Simulation summary

r²SCAN predicts that hexagonal Ga3 Ir1 Rh2 Ti3 (space group P-62m) has a unscreened plasma energy of free electrons of 1.72 eV, a lowest plasmon of 14.73 eV, a sunlight absorbed by an opaque piece of 45 %, a daylight through a 10 nm film of 13 %, a width of hyperbolic range of 0.00 eV and a mean interband ε2 from 800 to 2500 nm of 27.
r²SCAN gives tetragonal Ag4 La1 Sc3 (space group P4/mmm) a unscreened plasma energy of free electrons of 4.03 eV, a least unscreened plasma energy over polarisations of 3.55 eV, a lowest plasmon of 11.09 eV, a plasmonic quality −ε1/ε2 at 633 nm of 0.46, a sunlight absorbed by an opaque piece of 41 % and a daylight through a 10 nm film of 43 %.
r²SCAN predicts that tetragonal Cr1 Ir1 Ti2 (space group P4/mmm) has a unscreened plasma energy of free electrons of 4.26 eV, a least unscreened plasma energy over polarisations of 4.21 eV, a lowest plasmon of 14.08 eV, a sunlight absorbed by an opaque piece of 43 %, a daylight through a 10 nm film of 15 % and a width of hyperbolic range of 0.00 eV.
r²SCAN predicts that cubic perovskite YRh3B has a unscreened plasma energy of free electrons of 3.60 eV, a lowest plasmon of 13.83 eV, a sunlight absorbed by an opaque piece of 47 %, a daylight through a 10 nm film of 15 % and a mean interband ε2 from 800 to 2500 nm of 15.
r²SCAN predicts that Y3PtAl5 (space group P-62m) has a unscreened plasma energy of free electrons of 3.02 eV, a lowest plasmon of 14.50 eV, a sunlight absorbed by an opaque piece of 47 %, a daylight through a 10 nm film of 20 %, a width of hyperbolic range of 0.00 eV and a mean interband ε2 from 800 to 2500 nm of 25.
r²SCAN gives Ca4Au3Bi (space group I4/mmm) a unscreened plasma energy of free electrons of 4.20 eV, a least unscreened plasma energy over polarisations of 4.08 eV, a lowest plasmon of 11.07 eV, a plasmonic quality −ε1/ε2 at 633 nm of 0.64, a sunlight absorbed by an opaque piece of 41 % and a daylight through a 10 nm film of 33 %.
r²SCAN predicts that cubic Ba4 Nb3 O12 Y1 (space group Im-3m) has a unscreened plasma energy of free electrons of 2.25 eV, a lowest plasmon of 1.47 eV, a width of clear window above plasmon of 0.00 eV, a sunlight absorbed by an opaque piece of 79 %, a daylight through a 10 nm film of 97 % and a mean interband ε2 from 800 to 2500 nm of 3.7.
r²SCAN gives tetragonal Ga1 Mn2 Nb1 (space group P4/mmm) a unscreened plasma energy of free electrons of 4.30 eV, a least unscreened plasma energy over polarisations of 3.78 eV, a lowest plasmon of 18.64 eV, a sunlight absorbed by an opaque piece of 46 %, a daylight through a 10 nm film of 24 % and a width of hyperbolic range of 0.00 eV.
r²SCAN predicts that orthorhombic Ag4 Zn2 Zr3 (space group Cccm) has a unscreened plasma energy of free electrons of 3.92 eV, a least unscreened plasma energy over polarisations of 2.29 eV, a lowest plasmon of 13.31 eV, a plasmonic quality −ε1/ε2 at 633 nm of 0.33, a sunlight absorbed by an opaque piece of 36 % and a daylight through a 10 nm film of 15 %.
r²SCAN gives Hf4Ru3Rh (space group Pmmm) a unscreened plasma energy of free electrons of 4.41 eV, a least unscreened plasma energy over polarisations of 4.18 eV, a lowest plasmon of 12.57 eV, a sunlight absorbed by an opaque piece of 47 %, a daylight through a 10 nm film of 28 % and a width of hyperbolic range of 0.00 eV.
r²SCAN predicts that tetragonal Ca1 In2 Mg6 (space group P4/mmm) has a unscreened plasma energy of free electrons of 5.39 eV, a least unscreened plasma energy over polarisations of 4.40 eV, a lowest plasmon of 11.14 eV, a plasmonic quality −ε1/ε2 at 633 nm of 1.2, a sunlight absorbed by an opaque piece of 23 % and a daylight through a 10 nm film of 22 %.
r²SCAN predicts that tetragonal In2 Sc1 Zr9 (space group P4/mmm) has a unscreened plasma energy of free electrons of 2.65 eV, a least unscreened plasma energy over polarisations of 2.29 eV, a lowest plasmon of 15.79 eV, a plasmonic quality −ε1/ε2 at 633 nm of 0.28, a sunlight absorbed by an opaque piece of 37 % and a daylight through a 10 nm film of 24 %.
r²SCAN gives orthorhombic C4 Cu1 Sc3 (space group Immm) a unscreened plasma energy of free electrons of 3.20 eV, a least unscreened plasma energy over polarisations of 2.33 eV, a lowest plasmon of 15.97 eV, a sunlight absorbed by an opaque piece of 53 %, a daylight through a 10 nm film of 44 % and a width of hyperbolic range of 0.00 eV.
r²SCAN predicts that hexagonal Ca1 Ir1 (space group P63/mmc) has a unscreened plasma energy of free electrons of 5.87 eV, a least unscreened plasma energy over polarisations of 1.98 eV, a lowest plasmon of 10.66 eV, an interband onset of 1.22 eV, a sunlight absorbed by an opaque piece of 54 % and a daylight through a 10 nm film of 36 %.
r2SCAN+rVV10 predicts that monoclinic As2 Pt1 Sr2 (space group C2/m) has a unscreened plasma energy of free electrons of 2.60 eV, a least unscreened plasma energy over polarisations of 0.81 eV, a lowest plasmon of 13.53 eV, a sunlight absorbed by an opaque piece of 60 %, a daylight through a 10 nm film of 42 % and a width of hyperbolic range of 0.43 eV.
r²SCAN predicts that CuPt4S8 (space group R-3m) has a unscreened plasma energy of free electrons of 2.65 eV, a least unscreened plasma energy over polarisations of 1.91 eV, a lowest plasmon of 21.06 eV, a sunlight absorbed by an opaque piece of 60 %, a daylight through a 10 nm film of 33 % and a width of hyperbolic range of 0.00 eV.
r²SCAN gives Y3Pd4Sn4 (space group Immm) a unscreened plasma energy of free electrons of 3.66 eV, a least unscreened plasma energy over polarisations of 1.99 eV, a lowest plasmon of 12.58 eV, a plasmonic quality −ε1/ε2 at 633 nm of 0.10, a sunlight absorbed by an opaque piece of 45 % and a daylight through a 10 nm film of 33 %.
r²SCAN gives orthorhombic Ba1 Ga1 Zn1 (space group Cmce) a unscreened plasma energy of free electrons of 3.57 eV, a least unscreened plasma energy over polarisations of 1.74 eV, a lowest plasmon of 9.65 eV, a plasmonic quality −ε1/ε2 at 633 nm of 0.66, a sunlight absorbed by an opaque piece of 44 % and a daylight through a 10 nm film of 50 %.
r²SCAN gives tetragonal As4 Ba1 Ni8 (space group I4/m) a unscreened plasma energy of free electrons of 2.86 eV, a lowest plasmon of 15.52 eV, a plasmonic quality −ε1/ε2 at 633 nm of 0.18, a sunlight absorbed by an opaque piece of 42 %, a daylight through a 10 nm film of 32 % and a width of hyperbolic range of 0.00 eV.
r²SCAN predicts that Mg4Au2Sn (space group R-3m) has a unscreened plasma energy of free electrons of 5.53 eV, a least unscreened plasma energy over polarisations of 5.09 eV, a lowest plasmon of 10.87 eV, a plasmonic quality −ε1/ε2 at 633 nm of 0.52, a sunlight absorbed by an opaque piece of 26 % and a daylight through a 10 nm film of 16 %.
r²SCAN gives monoclinic Ag5 Al2 (space group C2/c) a unscreened plasma energy of free electrons of 6.86 eV, a least unscreened plasma energy over polarisations of 6.53 eV, a plasmonic quality −ε1/ε2 at 633 nm of 1.1, a sunlight absorbed by an opaque piece of 24 %, a daylight through a 10 nm film of 33 % and a width of hyperbolic range of 0.00 eV.
r²SCAN gives orthorhombic Ag3 Ba1 Zn2 (space group Cmcm) a unscreened plasma energy of free electrons of 3.94 eV, a least unscreened plasma energy over polarisations of 2.83 eV, a lowest plasmon of 7.64 eV, a plasmonic quality −ε1/ε2 at 633 nm of 0.94, a sunlight absorbed by an opaque piece of 31 % and a daylight through a 10 nm film of 31 %.
r²SCAN gives tetragonal Ir1 Mn1 Ti2 (space group P4/mmm) a unscreened plasma energy of free electrons of 3.55 eV, a least unscreened plasma energy over polarisations of 3.40 eV, a lowest plasmon of 14.33 eV, a sunlight absorbed by an opaque piece of 42 %, a daylight through a 10 nm film of 10 % and a width of hyperbolic range of 0.00 eV.
r²SCAN gives tetragonal Hf1 Nb1 (space group P4/nmm) a unscreened plasma energy of free electrons of 5.80 eV, a least unscreened plasma energy over polarisations of 4.31 eV, a lowest plasmon of 8.58 eV, a plasmonic quality −ε1/ε2 at 633 nm of 0.46, a sunlight absorbed by an opaque piece of 35 % and a daylight through a 10 nm film of 29 %.